DFT (r2SCAN) run on trigonal ordered Hf₀.₈Zr₀.₂Se₁.₂Te₀.₈ (P3m1) finished: D(E) averaged from about 0.4 eV below to about 0.4 eV above E_F = 0.171 states/eV per atom
DFT (PBEsol) run on Fe6CoGe (C2/m) finished: D(E) averaged from about 0.4 eV below to about 0.4 eV above E_F = 0.825 states/eV per atom, spin polarization around the Fermi energy = -21.20 %, largest atomic spin magnetic moment = 2.417 μB
r2SCAN+SOC run on 4H-Ag, substitutional Zn (Zn_Ag) (site 2 of 2), 1/36 substitution finished: D(E) averaged from about 0.4 eV below to about 0.4 eV above E_F = 0.242 states/eV per atom
DFT (PBEsol) run on trigonal Fe₉Al₂Si (P3̄m1) finished: D(E) averaged from about 0.4 eV below to about 0.4 eV above E_F = 0.744 states/eV per atom, spin polarization around the Fermi energy = -29.59 %, G_VRH = 64.62 GPa, VRH-averaged elastic modulus E = 174.1 GPa, c11 = 336.7 GPa, c12 = 135.3 GPa